First-principles data

Mg4ZnSe5 (R3m), at 1.5 GPa by r2SCAN meta-GGA → frequency of the lowest Γ-point optical mode (negative values denote imaginary frequencies) 32.96 cm^-1, one-third of the trace of the high-frequency dielectric tensor 4.637, mean long-wavelength refractive index 2.153, linear birefringence (e-ray index minus o-ray index) -0.031